DFT results

crystal; space group; functional; anisotropic Migdal–Eliashberg critical temperature T_c (r²SCAN, SOC-corrected where applicable) [K]
Sc2LiO3; Cmmm; anisotropic Eliashberg theory in r2SCAN; 4.8